PET-OMAD-S (machine-learned potential) run on hcp K [P63/mmc] (remark: without LO-TO splitting) finished: highest Γ-point phonon frequency = 80 1/cm
r2SCAN+D4 run on N3S3Cl3 [P2_1/m] finished: density ρ = 2.19 g/cm³, decomposition energy (negative if stable) = 389 meV atom⁻¹ [experiment: N3S3Cl3 (phase not stated): density = 2.09 g/cm³]
r2SCAN+rVV10 run on Na2MgSnSe4 [C2/c] finished: average volume per atom = 23.1 Å3/atom
DFT (r2SCAN) run on LiErS2 [P6_3mc] finished: average volume per atom = 20.1 Å3/atom